Simulation summary

[r2SCAN+rVV10] Li2MgI2Br2 [Cmmm]: distance to the next valence band = 0.00 eV
[r2SCAN+rVV10] Ba3SiAs4 [Pnma]: distance to the next valence band = 0.00 eV
[r²SCAN] AlInMgS4 [Imma, orthorhombic]: distance to the next valence band = 0.00 eV
[r2SCAN+rVV10] quadruple perovskite CdBi2Cs4Cl12: distance to the next valence band = 0.14 eV
[r2SCAN+rVV10] CaCs2IBr3 [Immm, orthorhombic]: distance to the next valence band = 0.00 eV
[r2SCAN+rVV10] Bi2DyRb3Te6 [C2/m, monoclinic]: distance to the next valence band = 0.03 eV
[r2SCAN+rVV10] HoSm2Tl3Te6 [C2/m, monoclinic]: distance to the next valence band = 0.91 eV
[r²SCAN] Rb2BeF4 (rubidium fluoroberyllate) [Pnma, orthorhombic]: distance to the next valence band = 0.00 eV
[r2SCAN+rVV10] PaCa2Tl3Se6 [C2/m, monoclinic]: distance to the next valence band = 0.72 eV
[r²SCAN] Ba2Ta2O7 [Cmcm]: distance to the next valence band = 0.00 eV
[r²SCAN] Na2Si2O5 [P21/c]: distance to the next valence band = 0.00 eV
[r²SCAN] InRa2O3Br [P4/nmm, tetragonal]: distance to the next valence band = 0.00 eV
[r2SCAN+rVV10] MgCaBaSbP [Cmc2_1, orthorhombic]: distance to the next valence band = 0.05 eV
[r2SCAN+rVV10] Be2MgCs2Se4 [C2/m, monoclinic]: distance to the next valence band = 0.03 eV
[r²SCAN] Al4SrRaO8 [Imm2, orthorhombic]: distance to the next valence band = 0.03 eV
[r²SCAN] Ca3Y3N5 [P-1]: distance to the next valence band = 0.00 eV